DFT results

Task: estimate the r²SCAN+rVV10 result for Sn3SbTe4 in I4/mmm, tetragonal.
Answer: Sb 5p-band center vs. E_F (occupied states) -3.47 eV, Te 5s orbital occupancy per atom 1.8, Te 5s-band center vs. E_F (occupied states) -11.98 eV, Te 5p orbital occupancy per atom 4.2 and Te 5p-band center vs. E_F (occupied states) -3.57 eV

Task: estimate the r²SCAN+rVV10 result for La6SiAs2S3 in C2/m, monoclinic.
Answer: As 4s-band center vs. E_F (occupied states) -10.39 eV, As 4p orbital occupancy per atom 3.7, As 4p-band center vs. E_F (occupied states) -2.42 eV, S 3p orbital occupancy per atom 4.6 and S 3p-band center vs. E_F (occupied states) -4.28 eV